crystal & symmetry & method & remark & result \\
\hline
CaCu$_2$O$_2$ & I4$_1$/amd, tetragonal & r2SCAN + SOC & - & undoped electrical conductivity over relaxation time along the a axis at 900 K 0.00038 ×10¹⁸ per Ω m s; undoped conductivity σ along lattice vector c divided by scattering time τ at 900 K 0.00023 ×10¹⁸ per Ω m s \\
RhAsS & Pca2$_1$, orthorhombic & r2SCAN + SOC & The undoped crystal's own electrons and holes change the coefficient by 10 μV/K or more up to 10¹⁸ per cm³ at 900 K, and the second set's often at heavier doping and lower temperature too. Those values hang on the gap, and on giving electrons and holes the same relaxation time. r2SCAN usually makes a gap too narrow. HSE06 gives these bands a gap of 1.83 eV & undoped electrical conductivity over relaxation time along the a axis at 900 K 0.0054 ×10¹⁸ per Ω m s; undoped electrical conductivity over relaxation time along the b axis at 900 K 0.0053 ×10¹⁸ per Ω m s; undoped conductivity σ along lattice vector c divided by scattering time τ at 900 K 0.0061 ×10¹⁸ per Ω m s \\
SrMg2CrN4 & Pmn21 & r2SCAN + SOC & - & σ/τ at zero doping and T = 900 K 0.00013 ×10¹⁸ per Ω m s \\
CaAg$_2$GeSe$_4$ & I222, orthorhombic & HSE06 + SOC & - & σ/τ at zero doping and T = 300 K 4.8e-06 ×10¹⁸ per Ω m s; σ/τ at zero doping and T = 600 K 0.0062 ×10¹⁸ per Ω m s; σ/τ at zero doping and T = 900 K 0.091 ×10¹⁸ per Ω m s \\
ordered Cd$_{0.5}$Zn$_{0.5}$Te & Cm, monoclinic & HSE06 + SOC & - & σ/τ at zero doping and T = 900 K 0.00021 ×10¹⁸ per Ω m s \\
Ba$_2$AlTe$_4$ & P2$_1$/m, monoclinic & r2SCAN + SOC & The undoped crystal's own electrons and holes change the coefficient by 10 μV/K or more up to 10²⁰ per cm³ at 300 K, up to 10²¹ at 600 K and up to 10²¹ at 900 K, and the second set's often at heavier doping and lower temperature too. Those values, of which some even have their sign reversed, hang on the overlap, and on giving electrons and holes the same relaxation time. r2SCAN can close a real gap. HSE06 gives these bands no gap & σ/τ at zero doping and T = 300 K 180 ×10¹⁸ per Ω m s; σ/τ at zero doping and T = 600 K 180 ×10¹⁸ per Ω m s; σ/τ at zero doping and T = 900 K 180 ×10¹⁸ per Ω m s \\
Bi$_2$TeS$_2$ & R3m, rhombohedral & r2SCAN + SOC & The undoped crystal's own electrons and holes change the coefficient by 10 μV/K or more up to 10¹⁸ per cm³ at 300 K, up to 10¹⁹ at 600 K and up to 10²⁰ at 900 K, and the second set's often at heavier doping and lower temperature too. Those values, of which some even have their sign reversed, hang on the gap, and on giving electrons and holes the same relaxation time. r2SCAN usually makes a gap too narrow. HSE06 gives these bands a gap of 0.31 eV & undoped electrical conductivity over relaxation time along the a axis at room temperature 0.026 ×10¹⁸ per Ω m s; undoped electrical conductivity over relaxation time along the a axis at 600 K 0.54 ×10¹⁸ per Ω m s; undoped electrical conductivity over relaxation time along the a axis at 900 K 2.0 ×10¹⁸ per Ω m s; undoped conductivity σ along lattice vector c divided by scattering time τ at room temperature 0.0093 ×10¹⁸ per Ω m s; undoped conductivity σ along lattice vector c divided by scattering time τ at 600 K 0.17 ×10¹⁸ per Ω m s; undoped conductivity σ along lattice vector c divided by scattering time τ at 900 K 0.55 ×10¹⁸ per Ω m s \\
Bi$_6$GeTe$_{10}$ & R$\bar{3}$m, rhombohedral & HSE06 + SOC & - & undoped electrical conductivity over relaxation time along the a axis at room temperature 0.57 ×10¹⁸ per Ω m s; undoped electrical conductivity over relaxation time along the a axis at 600 K 2.5 ×10¹⁸ per Ω m s; undoped electrical conductivity over relaxation time along the a axis at 900 K 5.7 ×10¹⁸ per Ω m s \\
SrAg$_4$Sb$_2$ & R$\bar{3}$m, rhombohedral & r2SCAN + SOC & The undoped crystal's own electrons and holes change the coefficient by 10 μV/K or more up to 10²¹ per cm³ at 300 K, up to 10²¹ at 600 K and up to 10²¹ at 900 K, and the second set's often at heavier doping and lower temperature too. Those values, of which some even have their sign reversed, hang on the overlap, and on giving electrons and holes the same relaxation time. r2SCAN can close a real gap. HSE06 gives these bands no gap & σ/τ at zero doping and T = 300 K 92 ×10¹⁸ per Ω m s; σ/τ at zero doping and T = 600 K 93 ×10¹⁸ per Ω m s; σ/τ at zero doping and T = 900 K 95 ×10¹⁸ per Ω m s \\
MgBe2P2 & P-3m1 & HSE06 + SOC & - & undoped electrical conductivity over relaxation time along the a axis at 600 K 2.3e-05 ×10¹⁸ per Ω m s; undoped electrical conductivity over relaxation time along the a axis at 900 K 0.0028 ×10¹⁸ per Ω m s; undoped conductivity σ along lattice vector c divided by scattering time τ at 600 K 2.4e-05 ×10¹⁸ per Ω m s; undoped conductivity σ along lattice vector c divided by scattering time τ at 900 K 0.0028 ×10¹⁸ per Ω m s \\
InAsSe$_3$ & Cmc2$_1$, orthorhombic & HSE06 + SOC & - & σ/τ at zero doping and T = 600 K 8.3e-05 ×10¹⁸ per Ω m s; σ/τ at zero doping and T = 900 K 0.0072 ×10¹⁸ per Ω m s \\
AgBiZnO4 & Imma & r2SCAN + SOC & The undoped crystal's own electrons and holes change the coefficient by 10 μV/K or more up to 10²¹ per cm³ at 300 K, up to 10²¹ at 600 K and up to 10²¹ at 900 K, and the second set's often at heavier doping and lower temperature too. Those values, of which some even have their sign reversed, hang on the overlap, and on giving electrons and holes the same relaxation time. r2SCAN can close a real gap. HSE06 gives these bands a gap of 0.37 eV; The holes are so heavy that they may hop rather than move in bands, which the calculation assumes & undoped electrical conductivity over relaxation time along the a axis at room temperature 6.2 ×10¹⁸ per Ω m s; undoped electrical conductivity over relaxation time along the a axis at 600 K 11 ×10¹⁸ per Ω m s; undoped electrical conductivity over relaxation time along the a axis at 900 K 16 ×10¹⁸ per Ω m s; undoped electrical conductivity over relaxation time along the b axis at room temperature 4.5 ×10¹⁸ per Ω m s; undoped electrical conductivity over relaxation time along the b axis at 600 K 9.7 ×10¹⁸ per Ω m s; undoped electrical conductivity over relaxation time along the b axis at 900 K 16 ×10¹⁸ per Ω m s \\
tricopper nitride (Cu$_3$N) & Pm$\bar{3}$m, cubic & r2SCAN + SOC & The undoped crystal's own electrons and holes change the coefficient by 10 μV/K or more up to 10¹⁸ per cm³ at 300 K, up to 10²⁰ at 600 K and up to 10²⁰ at 900 K, and the second set's often at heavier doping and lower temperature too. Those values, of which some even have their sign reversed, hang on the gap, and on giving electrons and holes the same relaxation time. r2SCAN usually makes a gap too narrow. HSE06 gives these bands a gap of 0.76 eV & σ/τ at zero doping and T = 300 K 0.092 ×10¹⁸ per Ω m s; σ/τ at zero doping and T = 600 K 1.8 ×10¹⁸ per Ω m s; σ/τ at zero doping and T = 900 K 6.1 ×10¹⁸ per Ω m s \\
Sr$_6$Se$_5$ & C2/m, monoclinic & r2SCAN + SOC & The undoped crystal's own electrons and holes change the coefficient by 10 μV/K or more up to 10¹⁸ per cm³ at 300 K, up to 10²⁰ at 600 K and up to 10²⁰ at 900 K, and the second set's often at heavier doping and lower temperature too. Those values, of which some even have their sign reversed, hang on the gap, and on giving electrons and holes the same relaxation time. r2SCAN usually makes a gap too narrow. HSE06 gives these bands a gap of 0.71 eV & relaxation-time-normalized conductivity at room temperature (undoped, third-highest principal value) 0.0018 ×10¹⁸ per Ω m s; relaxation-time-normalized conductivity at 600 K (undoped, third-highest principal value) 0.28 ×10¹⁸ per Ω m s; relaxation-time-normalized conductivity at 900 K (undoped, third-highest principal value) 1.7 ×10¹⁸ per Ω m s \\
CdZn2Te3 & Cc & r2SCAN + SOC & - & σ/τ at zero doping and T = 900 K 0.0011 ×10¹⁸ per Ω m s \\
BiGaSe$_3$ & Ama2, orthorhombic & r2SCAN + SOC & The undoped crystal's own electrons and holes change the coefficient by 10 μV/K or more up to 10¹⁸ per cm³ at 900 K, and the second set's often at heavier doping and lower temperature too. Those values hang on the gap, and on giving electrons and holes the same relaxation time. r2SCAN usually makes a gap too narrow. HSE06 gives these bands a gap of 1.48 eV & undoped electrical conductivity over relaxation time along the a axis at 600 K 5.3e-05 ×10¹⁸ per Ω m s; undoped electrical conductivity over relaxation time along the a axis at 900 K 0.0058 ×10¹⁸ per Ω m s; undoped electrical conductivity over relaxation time along the b axis at 600 K 4.8e-05 ×10¹⁸ per Ω m s; undoped electrical conductivity over relaxation time along the b axis at 900 K 0.0041 ×10¹⁸ per Ω m s; undoped conductivity σ along lattice vector c divided by scattering time τ at 600 K 1.4e-05 ×10¹⁸ per Ω m s; undoped conductivity σ along lattice vector c divided by scattering time τ at 900 K 0.0015 ×10¹⁸ per Ω m s \\